Simulation summary

Calculations on pyromorphite (Pb$_5$(PO$_4$)$_3$Cl) with r²SCAN yield a shortest P–O bond length of 1.53 Å, a shortest Pb–O bond length of 2.37 Å and a shortest Pb–Cl bond length of 3.12 Å.
Calculations on rocksalt MgSe (-0.75% [111] uniaxial strain) with PBE0-1/3 yield a calculated lowest direct bandgap of 4.774 eV. In the lab, unstrained MgSe (zincblende, F-43m) shows a band gap of 4.0 eV.
With r²SCAN, we obtain for Sr$_3$Ag$_4$Sn$_4$ (Immm, orthorhombic) a width of the hyperbolic frequency range of 0.00 eV and an average interband ε₂ between 800 and 2500 nm of 22.
With r²SCAN, we obtain for La$_3$Sc$_2$S$_7$ (Cm, monoclinic) an average Bader volume per La atom of 21.0 Å3, an average Bader volume per Sc atom of 10.5 Å3 and an average Bader volume per S atom of 28.2 Å3.